CdSnGeO2Br2 (space group Cm) by r2SCAN (remark: doubtful: it includes the strain energy of another functional's geometry) → mixing enthalpy with respect to C2/m CdSn₂O₂Br₂ and C2/m CdGe₂O₂Br₂ 1.788 meV per atom